First-principles data

At the DFT-PBE level, trigonal GaInN2 (space group P3m1, No. 156) shows a unit-cell volume of 55.63 Å³ and a number of formula units Z of 1.